Task: estimate the PET-OMat-S (machine-learned potential) result for cubic TiFe$_2$Pb intermetallic (space group Fm-3m).
Answer: lowest zone-center optical phonon frequency (negative if imaginary) 191.8 cm-1